Calculated properties

compound  space group  theory  modulus of rigidity [GPa]  Young's modulus (Y) [GPa]  negative ratio of transverse to axial strain  crystallographic density Dx [g/cm³]  incompressibility K [GPa]  elastic anisotropy index Aᵁ
K8Na3Tl13  R-3m  r2SCAN  10.1  25.1  0.25  6.04  16.5  0.15